DFT results

We ran r²SCAN on Ca2RhAs2 (C2/m) and found that its plasma frequency is 2.27 eV, its rms Fermi velocity is 3.36 ×10⁵ m/s, its resistivity times mean free path is 35.4 ×10⁻¹⁶ Ω m², its lowest plasma frequency is 1.44 eV, its highest plasma frequency is 2.72 eV and its resistivity times mean free path along best axis is 26.0 ×10⁻¹⁶ Ω m².
When Ni2TaAl (P63/mmc) is calculated with r²SCAN, the log moment slope with log volume is 1.12 and the hydrostatic bulk modulus is 207 GPa.
We ran r²SCAN+rVV10 on AsP₃Te₄Y₈ (R3̄m, rhombohedral) and found that its plasma frequency is 3.65 eV, its rms Fermi velocity is 5.93 ×10⁵ m/s, its resistivity times mean free path is 23.0 ×10⁻¹⁶ Ω m², its lowest plasma frequency is 2.55 eV, its highest plasma frequency is 4.10 eV and its resistivity times mean free path along best axis is 18.4 ×10⁻¹⁶ Ω m².
We ran r²SCAN on Al₃Fe₄Mn (P4/mmm, tetragonal) and found that its density is 5.82 g/cm³.